Simulation summary

Calculations on monoclinic Ag2Ba6NPd in P21/c with DFT-r2SCAN yield a first-neighbor distance r(Ba–N) of 2.75 Å, a first-neighbor distance r(Ba–Pd) of 3.15 Å and a first-neighbor distance r(Ba–Ag) of 3.43 Å. With DFT-r2SCAN, we obtain for monoclinic PmS6Tm3 in P21/m a first-neighbor distance r(Tm–S) of 2.62 Å and a first-neighbor distance r(Pm–S) of 2.87 Å. Calculations on orthorhombic AgAu2Mg8 in Immm with DFT-r2SCAN yield a first-neighbor distance r(Mg–Au) of 2.81 Å, a nearest-neighbour Mg–Mg distance of 2.89 Å and a first-neighbor distance r(Mg–Ag) of 2.92 Å. Calculations on monoclinic Fr3O3Rh in P21/m with r²SCAN+rVV10 yield a first-neighbor distance r(Rh–O) of 1.83 Å and a first-neighbor distance r(Fr–O) of 3.02 Å. With DFT-r2SCAN, we obtain for orthorhombic Co3Ga9Ho2 in Cmcm a first-neighbor distance r(Co–Ga) of 2.47 Å and a first-neighbor distance r(Ho–Ga) of 2.94 Å. With DFT-r2SCAN, we obtain for CaCuAu11 in C2/m a first-neighbor distance r(Cu–Au) of 2.63 Å, a nearest-neighbour Au–Au distance of 2.75 Å and a first-neighbor distance r(Ca–Au) of 3.20 Å. Calculations on orthorhombic NpP5Y4 in Immm with DFT-r2SCAN yield a first-neighbor distance r(Y–P) of 2.83 Å and a first-neighbor distance r(Np–P) of 2.85 Å. Calculations on orthorhombic Si2Te2Y5 in Cmce with r²SCAN+rVV10 yield a nearest-neighbour Si–Si distance of 2.90 Å, a first-neighbor distance r(Y–Si) of 2.92 Å and a first-neighbor distance r(Y–Te) of 3.12 Å.